Calculated properties

r²SCAN run on BiO6Sr2Y (#201) finished: principal EFG component V_zz at the Y site = -0.69 ×10²¹ V/m², EFG asymmetry parameter η at the Y site = 0.00, principal EFG component V_zz at the Bi site = -0.66 ×10²¹ V/m², EFG asymmetry parameter η at the Bi site = 0.00, modulus of the bismuth nuclear quadrupole coupling e²Qq/h = 6.69 MHz, frequency of the uppermost Bi NQR line = 1.12 MHz
r2SCAN+rVV10 run on NaInThCl6 (P-31c) finished: principal EFG component V_zz at the Cl site = 3.03 ×10²¹ V/m², EFG asymmetry parameter η at the Cl site = 0.79, modulus of the chlorine nuclear quadrupole coupling e²Qq/h = 5.99 MHz, frequency of the uppermost Cl NQR line = 3.29 MHz